Calculated properties

With r2SCAN meta-GGA, we obtain for Mg2Ni3Si-type Gd₂Rh₃Ga a unit cell volume (hexagonal axes) of 322.4 Å³ and a number of formula units Z of 3.

Calculations on Cr₄Rh₇Pt [No. 2] with r2SCAN meta-GGA yield a cell volume V (12 atoms) of 164.9 Å³.